RhCoAl2 (space group P4/mmm) / DFT-LDA / volume of the unit cell 47.81 Å³ / number of formula units Z 1 / volume per atom 11.95 Å³
filled skutterudite YOs₄P₁₂ / r²SCAN / cell volume V 527.3 Å³ / number of formula units Z 2 / volume per atom 15.51 Å³
cubic Pd₃PtAl₈ (space group Pm3̄m, #221) / GGA-PBEsol / unit cell volume 204.1 Å³ / number of atoms in the cell 12
monoclinic LiSe₂ (space group P2₁/c, #14) / GGA-PBEsol / conventional cell volume (Z = 4) 272.8 Å³
rhombohedral Ti₃TaCo₄ (space group R3̄m, #166) / PET-OMat-S (machine-learned potential) / conventional cell volume (hexagonal axes) 323.0 Å³ / number of formula units Z 3 / volume per atom 13.46 Å³
LiSbS2 (space group C2/c) / MACE-MPA-0 (machine-learned potential) / cell volume V 344.3 Å³ / number of atoms in the cell 16 / volume per atom 21.52 Å³
alpha-AlH₃ / DFT-LDA / volume of the unit cell (hexagonal axes, 24 atoms) 183.8 Å³ / volume per atom 7.659 Å³
wurtzite InN / PW91 / volume of the conventional unit cell (Z = 2) 64.31 Å³
HP-clinoenstatite MgSiO₃ / GGA-PBEsol / unit-cell volume 405.1 Å³ / number of formula units Z 8
orthorhombic Ge₂Si₅C (space group Amm2, #38) / r2SCAN+SOC / cell volume 290.6 Å³ / number of formula units Z 2
Ba2AuBi2 (space group Imm2) / GGA-PBE / cell volume (10 atoms) 385.0 Å³ / volume per atom 38.50 Å³
tetragonal CaMgF₄ (space group P4/nbm, #125) / r²SCAN / unit cell volume 146.9 Å³ / number of formula units Z 2